Simulation summary

Q: What does r²SCAN give for GaPd2Y (Pnma, #62)?
A: The constant-volume heat capacity at 50 K is 39.6 J/(mol K), the constant-volume heat capacity at 100 K is 73.6 J/(mol K), the constant-volume heat capacity at 200 K is 91.6 J/(mol K), the constant-volume heat capacity at 298 K is 96.0 J/(mol K), the constant-volume heat capacity at 600 K is 98.8 J/(mol K) and the constant-volume heat capacity at 1000 K is 99.6 J/(mol K).

Q: What does r²SCAN give for Ag2MgS4Si (I-42m, #121)?
A: The constant-volume heat capacity at 50 K is 57.6 J/(mol K), the constant-volume heat capacity at 100 K is 103.2 J/(mol K), the constant-volume heat capacity at 200 K is 156.0 J/(mol K), the constant-volume heat capacity at 298 K is 176.0 J/(mol K), the constant-volume heat capacity at 600 K is 192.8 J/(mol K) and the constant-volume heat capacity at 1000 K is 196.8 J/(mol K).

Q: What does r²SCAN give for MgS4Zn3 (Pm, #6)?
A: The constant-volume heat capacity at 50 K is 44.0 J/(mol K), the constant-volume heat capacity at 100 K is 98.4 J/(mol K), the constant-volume heat capacity at 200 K is 158.4 J/(mol K), the constant-volume heat capacity at 298 K is 178.4 J/(mol K), the constant-volume heat capacity at 600 K is 193.6 J/(mol K) and the constant-volume heat capacity at 1000 K is 197.6 J/(mol K).

Q: What does r²SCAN+rVV10 give for W3MoSe4S4 (P-6m2)?
A: The constant-volume heat capacity at 50 K is 49 J/(mol K), the constant-volume heat capacity at 100 K is 133 J/(mol K), the constant-volume heat capacity at 200 K is 230 J/(mol K), the constant-volume heat capacity at 298 K is 264 J/(mol K), the constant-volume heat capacity at 600 K is 290 J/(mol K) and the constant-volume heat capacity at 1000 K is 296 J/(mol K).

Q: What does r²SCAN give for Cu6MgO8 (Fm-3m, #225)?
A: The constant-volume heat capacity at 50 K is 34 J/(mol K), the constant-volume heat capacity at 100 K is 106 J/(mol K), the constant-volume heat capacity at 200 K is 224 J/(mol K), the constant-volume heat capacity at 298 K is 286 J/(mol K), the constant-volume heat capacity at 600 K is 348 J/(mol K) and the constant-volume heat capacity at 1000 K is 364 J/(mol K).

Q: What does r²SCAN+rVV10 give for As2CaSr2 (Ibam, #72)?
A: The constant-volume heat capacity at 50 K is 52.5 J/(mol K), the constant-volume heat capacity at 100 K is 93.0 J/(mol K), the constant-volume heat capacity at 200 K is 115.0 J/(mol K), the constant-volume heat capacity at 298 K is 120.0 J/(mol K), the constant-volume heat capacity at 600 K is 123.5 J/(mol K) and the constant-volume heat capacity at 1000 K is 124.5 J/(mol K).

Q: What does r²SCAN+rVV10 give for As2PtRb2 (Cmcm, #63)?
A: The constant-volume heat capacity at 50 K is 69.0 J/(mol K), the constant-volume heat capacity at 100 K is 100.5 J/(mol K), the constant-volume heat capacity at 200 K is 117.0 J/(mol K), the constant-volume heat capacity at 298 K is 121.0 J/(mol K), the constant-volume heat capacity at 600 K is 124.0 J/(mol K) and the constant-volume heat capacity at 1000 K is 124.5 J/(mol K).

Q: What does r²SCAN give for MnNbP (Pnma, #62)?
A: The constant-volume heat capacity at 50 K is 9.0 J/(mol K), the constant-volume heat capacity at 100 K is 31.8 J/(mol K), the constant-volume heat capacity at 200 K is 57.0 J/(mol K), the constant-volume heat capacity at 298 K is 65.7 J/(mol K), the constant-volume heat capacity at 600 K is 72.3 J/(mol K) and the constant-volume heat capacity at 1000 K is 73.8 J/(mol K).

Task: estimate the r²SCAN+rVV10 result for O5Te2Ti2Y2 (I4/mmm, #139).
Answer: constant-volume heat capacity at 50 K 51 J/(mol K), constant-volume heat capacity at 100 K 118 J/(mol K), constant-volume heat capacity at 200 K 195 J/(mol K), constant-volume heat capacity at 298 K 230 J/(mol K), constant-volume heat capacity at 600 K 261 J/(mol K) and constant-volume heat capacity at 1000 K 270 J/(mol K)

Task: estimate the r²SCAN+rVV10 result for Sr2CuCl6 (P21/c).
Answer: constant-volume heat capacity at 50 K 76.5 J/(mol K), constant-volume heat capacity at 100 K 152.1 J/(mol K), constant-volume heat capacity at 200 K 200.7 J/(mol K), constant-volume heat capacity at 298 K 213.3 J/(mol K), constant-volume heat capacity at 600 K 221.4 J/(mol K) and constant-volume heat capacity at 1000 K 223.2 J/(mol K)

Task: estimate the r²SCAN result for GeS2Sc3 (Immm, #71).
Answer: constant-volume heat capacity at 50 K 21.0 J/(mol K), constant-volume heat capacity at 100 K 73.2 J/(mol K), constant-volume heat capacity at 200 K 121.8 J/(mol K), constant-volume heat capacity at 298 K 136.2 J/(mol K), constant-volume heat capacity at 600 K 146.4 J/(mol K) and constant-volume heat capacity at 1000 K 148.2 J/(mol K)

Q: What does r²SCAN give for B2O5SrZn (C2, #5)?
A: The constant-volume heat capacity at 50 K is 29.7 J/(mol K), the constant-volume heat capacity at 100 K is 68.4 J/(mol K), the constant-volume heat capacity at 200 K is 115.2 J/(mol K), the constant-volume heat capacity at 298 K is 144.9 J/(mol K), the constant-volume heat capacity at 600 K is 189.9 J/(mol K) and the constant-volume heat capacity at 1000 K is 209.7 J/(mol K).

Q: What does r²SCAN+rVV10 give for Bi2CaSe4 (R-3m, #166)?
A: The constant-volume heat capacity at 50 K is 80.5 J/(mol K), the constant-volume heat capacity at 100 K is 135.8 J/(mol K), the constant-volume heat capacity at 200 K is 163.1 J/(mol K), the constant-volume heat capacity at 298 K is 169.4 J/(mol K), the constant-volume heat capacity at 600 K is 172.9 J/(mol K) and the constant-volume heat capacity at 1000 K is 174.3 J/(mol K).

Task: estimate the r²SCAN+rVV10 result for Cl3F3N3P3 (Cmc2_1, #36).
Answer: constant-volume heat capacity at 50 K 64 J/(mol K), constant-volume heat capacity at 100 K 103 J/(mol K), constant-volume heat capacity at 200 K 166 J/(mol K), constant-volume heat capacity at 298 K 205 J/(mol K), constant-volume heat capacity at 600 K 262 J/(mol K) and constant-volume heat capacity at 1000 K 283 J/(mol K)

Task: estimate the r²SCAN result for K2O5S2 (P2_1/m, #11).
Answer: constant-volume heat capacity at 50 K 59.4 J/(mol K), constant-volume heat capacity at 100 K 105.3 J/(mol K), constant-volume heat capacity at 200 K 144.9 J/(mol K), constant-volume heat capacity at 298 K 166.5 J/(mol K), constant-volume heat capacity at 600 K 200.7 J/(mol K) and constant-volume heat capacity at 1000 K 214.2 J/(mol K)

Task: estimate the r²SCAN+U result for double perovskite CoFeLa2O6 (R-3, #148).
Answer: constant-volume heat capacity at 50 K 32 J/(mol K), constant-volume heat capacity at 100 K 85 J/(mol K), constant-volume heat capacity at 200 K 162 J/(mol K), constant-volume heat capacity at 298 K 199 J/(mol K), constant-volume heat capacity at 600 K 235 J/(mol K) and constant-volume heat capacity at 1000 K 244 J/(mol K)

Q: What does r²SCAN give for B6Co21Mn2 (Fm-3m, #225)?
A: The constant-volume heat capacity at 50 K is 93 J/(mol K), the constant-volume heat capacity at 100 K is 310 J/(mol K), the constant-volume heat capacity at 200 K is 531 J/(mol K), the constant-volume heat capacity at 298 K is 618 J/(mol K), the constant-volume heat capacity at 600 K is 693 J/(mol K) and the constant-volume heat capacity at 1000 K is 713 J/(mol K).

Task: estimate the r²SCAN+rVV10 result for Sb2Se (P-3m1, #164).
Answer: constant-volume heat capacity at 50 K 39.9 J/(mol K), constant-volume heat capacity at 100 K 61.5 J/(mol K), constant-volume heat capacity at 200 K 71.1 J/(mol K), constant-volume heat capacity at 298 K 72.9 J/(mol K), constant-volume heat capacity at 600 K 74.4 J/(mol K) and constant-volume heat capacity at 1000 K 74.7 J/(mol K)

Task: estimate the r²SCAN result for CdO2Zn (Pmn2_1, #31).
Answer: constant-volume heat capacity at 50 K 22.4 J/(mol K), constant-volume heat capacity at 100 K 41.6 J/(mol K), constant-volume heat capacity at 200 K 68.8 J/(mol K), constant-volume heat capacity at 298 K 82.4 J/(mol K), constant-volume heat capacity at 600 K 94.8 J/(mol K) and constant-volume heat capacity at 1000 K 98.0 J/(mol K)

Q: What does r²SCAN+rVV10 give for Cs2Ni3S4 (P6_3/mmc, #194)?
A: The constant-volume heat capacity at 50 K is 66.6 J/(mol K), the constant-volume heat capacity at 100 K is 122.4 J/(mol K), the constant-volume heat capacity at 200 K is 182.7 J/(mol K), the constant-volume heat capacity at 298 K is 203.4 J/(mol K), the constant-volume heat capacity at 600 K is 218.7 J/(mol K) and the constant-volume heat capacity at 1000 K is 222.3 J/(mol K).

Q: What does r²SCAN+rVV10 give for Ba2ZrSe2S2 (I4/mmm)?
A: The constant-volume heat capacity at 50 K is 78.4 J/(mol K), the constant-volume heat capacity at 100 K is 126.7 J/(mol K), the constant-volume heat capacity at 200 K is 156.8 J/(mol K), the constant-volume heat capacity at 298 K is 165.9 J/(mol K), the constant-volume heat capacity at 600 K is 172.2 J/(mol K) and the constant-volume heat capacity at 1000 K is 173.6 J/(mol K).

When Si3V5 (I4/mcm) is measured, the heat capacity is 171.12 J/(mol K) (298.15 K).
Task: estimate the r²SCAN result for D88 Si3V5.
Answer: constant-volume heat capacity at 50 K 16.8 J/(mol K), constant-volume heat capacity at 100 K 69.6 J/(mol K), constant-volume heat capacity at 200 K 140.8 J/(mol K), constant-volume heat capacity at 298 K 168.0 J/(mol K), constant-volume heat capacity at 600 K 191.2 J/(mol K) and constant-volume heat capacity at 1000 K 196.0 J/(mol K)

Task: estimate the r²SCAN+U result for B2BaMnO6 (R-3, #148).
Answer: constant-volume heat capacity at 50 K 26 J/(mol K), constant-volume heat capacity at 100 K 63 J/(mol K), constant-volume heat capacity at 200 K 121 J/(mol K), constant-volume heat capacity at 298 K 158 J/(mol K), constant-volume heat capacity at 600 K 212 J/(mol K) and constant-volume heat capacity at 1000 K 234 J/(mol K)

Task: estimate the r²SCAN+rVV10 result for BaCaAs2 (P-6m2).
Answer: constant-volume heat capacity at 50 K 40.4 J/(mol K), constant-volume heat capacity at 100 K 73.6 J/(mol K), constant-volume heat capacity at 200 K 91.6 J/(mol K), constant-volume heat capacity at 298 K 96.0 J/(mol K), constant-volume heat capacity at 600 K 98.8 J/(mol K) and constant-volume heat capacity at 1000 K 99.6 J/(mol K)

Q: What does r²SCAN+U give for CoMnO6Sc2 (P2_1/c, #14)?
A: The constant-volume heat capacity at 50 K is 17 J/(mol K), the constant-volume heat capacity at 100 K is 63 J/(mol K), the constant-volume heat capacity at 200 K is 144 J/(mol K), the constant-volume heat capacity at 298 K is 188 J/(mol K), the constant-volume heat capacity at 600 K is 231 J/(mol K) and the constant-volume heat capacity at 1000 K is 242 J/(mol K).

Q: What does r²SCAN give for Zn2Ge3O8 (P4332)?
A: The constant-volume heat capacity at 50 K is 25 J/(mol K), the constant-volume heat capacity at 100 K is 82 J/(mol K), the constant-volume heat capacity at 200 K is 176 J/(mol K), the constant-volume heat capacity at 298 K is 231 J/(mol K), the constant-volume heat capacity at 600 K is 295 J/(mol K) and the constant-volume heat capacity at 1000 K is 313 J/(mol K).

Q: What does r²SCAN give for C14 Co2Nb (P6_3/mmc, #194)?
A: The constant-volume heat capacity at 50 K is 18.0 J/(mol K), the constant-volume heat capacity at 100 K is 45.3 J/(mol K), the constant-volume heat capacity at 200 K is 64.8 J/(mol K), the constant-volume heat capacity at 298 K is 69.9 J/(mol K), the constant-volume heat capacity at 600 K is 73.5 J/(mol K) and the constant-volume heat capacity at 1000 K is 74.4 J/(mol K).

Q: What does r²SCAN give for DyVO4 (I41/a)?
A: The constant-volume heat capacity at 50 K is 16.2 J/(mol K), the constant-volume heat capacity at 100 K is 46.8 J/(mol K), the constant-volume heat capacity at 200 K is 88.2 J/(mol K), the constant-volume heat capacity at 298 K is 110.4 J/(mol K), the constant-volume heat capacity at 600 K is 136.2 J/(mol K) and the constant-volume heat capacity at 1000 K is 144.6 J/(mol K).

Task: estimate the r²SCAN result for FNaO4PY (C2/m, #12).
Answer: constant-volume heat capacity at 50 K 24.8 J/(mol K), constant-volume heat capacity at 100 K 68.8 J/(mol K), constant-volume heat capacity at 200 K 119.2 J/(mol K), constant-volume heat capacity at 298 K 144.8 J/(mol K), constant-volume heat capacity at 600 K 178.4 J/(mol K) and constant-volume heat capacity at 1000 K 191.2 J/(mol K)

Q: What does r²SCAN give for HO5STm (P2_1/c, #14)?
A: The constant-volume heat capacity at 50 K is 20.8 J/(mol K), the constant-volume heat capacity at 100 K is 52.0 J/(mol K), the constant-volume heat capacity at 200 K is 95.2 J/(mol K), the constant-volume heat capacity at 298 K is 123.2 J/(mol K), the constant-volume heat capacity at 600 K is 164.0 J/(mol K) and the constant-volume heat capacity at 1000 K is 180.8 J/(mol K).

Task: estimate the r²SCAN result for IrP2 (P2_1/c, #14).
Answer: constant-volume heat capacity at 50 K 7.2 J/(mol K), constant-volume heat capacity at 100 K 24.3 J/(mol K), constant-volume heat capacity at 200 K 49.8 J/(mol K), constant-volume heat capacity at 298 K 61.2 J/(mol K), constant-volume heat capacity at 600 K 71.1 J/(mol K) and constant-volume heat capacity at 1000 K 73.5 J/(mol K)

Task: estimate the r²SCAN+rVV10 result for K2S7Sb4 (C2/c, #15).
Answer: constant-volume heat capacity at 50 K 116 J/(mol K), constant-volume heat capacity at 100 K 208 J/(mol K), constant-volume heat capacity at 200 K 281 J/(mol K), constant-volume heat capacity at 298 K 303 J/(mol K), constant-volume heat capacity at 600 K 318 J/(mol K) and constant-volume heat capacity at 1000 K 322 J/(mol K)